{"formula": "VCoPt₁₄", "sg": "#123", "case": "neutral Co_Pt (site 3 of 5), 32-atom supercell", "xc": "EV93", "electronic density of states near the Fermi level (within about 0.4 eV) [states/eV per atom]": 1.236, "spin polarisation near the Fermi level [%]": -9.05, "maximum site-projected spin moment [μB]": 2.153}